First-principles data

| Compound | Space group | System | Functional | Remark | Result |
|---|---|---|---|---|---|
| BaScB2O6 | R-3 | - | MACE-MPA-0 (machine-learned potential) | - | enthalpy of formation -2.90 eV/atom |
| AlRe on amorphous Al2O3 | - | - | r²SCAN with HSE06 band edges | a learned potential made the glass; doubtful | EF − Ev at the interface 4.407 eV |
| Mg₂O₈Te₃ | C2/c, #15 | - | r2SCAN meta-GGA | - | vibrational free energy at 50 K 67 meV per atom; vibrational free energy at 100 K 65 meV per atom; vibrational free energy at 200 K 55 meV per atom; vibrational free energy at 298 K 38 meV per atom; vibrational free energy at 600 K -50 meV per atom; vibrational free energy at 1000 K -223 meV per atom |
| F₂SSr₂ | P-3m1, #164 | (0001)-oriented surface | r2SCAN meta-GGA | - | surface energy σ 0.46 J m⁻² |
| L12 Ni3Ge | Pm-3m | - | r2SCAN meta-GGA | - | lowest Γ-point phonon frequency excluding acoustic modes (imaginary reported as negative) 170.2 cm⁻¹ |
| GaLa₂Te | P4/mmm, #123 | - | r²SCAN+rVV10 | - | calculated band gap Eg 0.00 eV |
| lead sesquioxide | P2₁/c, #14 | - | PBE0 | - | cell parameter a 7.606 Å; lattice constant b 5.649 Å; lattice parameter c 7.875 Å; β angle 112.93 deg |
| O₅PSrV | C2/c, #15 | calculated at 300 K | r²SCAN+U | - | frequency ω at which the normalized cumulative κL of 100 nm grains reaches 50% 106 cm⁻¹; frequency ω at which the normalized cumulative κL of 100 nm grains reaches 90% 515 cm⁻¹ |
| Ge₃La₂LiPt₄ | P-4m2, #115 | - | r2SCAN meta-GGA | - | reflectance (λ = 450 nm) 40 %; reflectance (λ = 550 nm) 40 %; reflectance (λ = 633 nm) 48 %; reflectance (λ = 650 nm) 47 % |
| NaGeO(AsO4) | C2/c | at 300 K | r2SCAN meta-GGA | - | κL,a 5.2 W/m·K; κph ∥ b 4.8 W/m·K; lattice thermal conductivity along [001] 6.9 W/m·K |
| BiC₃LuN₆ | R3, #146 | under biaxial strain of +2% in the (0001) plane | HLE16 | doubtful | hole eff. mass (directional harmonic avg.) 2.459 m0 |
| gamma-BrH₄N | P4/nmm, #129 | uniaxial strain ∥ [100]: +0.75% | rVV10 | - | lowest Γ-point phonon frequency excluding acoustic modes (imaginary reported as negative) 73.85 cm⁻¹ |
| ZrIr2Ga | I4/mmm | - | r²SCAN+SOC | - | enthalpy of formation -0.81 eV/atom |
| K₃O₃Ru | Cmcm, #63 | - | r2SCAN meta-GGA | - | splitting between the top valence band and the next same-spin band 0.32 eV |
| C₆H₄N₂O₇ | P2₁, #4 | - | r²SCAN+rVV10 | - | elastic stiffness C46 -4.2 GPa |
| MgS | F-43m | As on S's site | the study of a defect (r²SCAN, against HSE06's band edges) | - | ΔEf of the defect at midgap under optimal growth conditions for its formation 1.67 eV |